Simulation summary

YbB12 (space group Fm-3m) | r²SCAN | total magnetic moment 0.00 μB per formula unit
rhombohedral LaCrO3 | r²SCAN+U+rVV10 | total magnetic moment 0.00 μB per formula unit
MgHfBi (space group I4/mmm) | r²SCAN | total magnetic moment 0.00 μB per formula unit
Li4BaPb8 (space group I4/mmm) | r²SCAN | total magnetic moment 0.00 μB per formula unit